Computed values

We ran r²SCAN on CaLaInSn [Pmmm] and found that its cell volume V is 118.0 Å³, its number of formula units Z is 1 and its volume per atom is 29.50 Å³.

When RbGdSe2 [R-3m, #166] is calculated with GGA-PBEsol, the cell volume V (hexagonal axes) is 362.5 Å³ and the number of formula units Z is 3.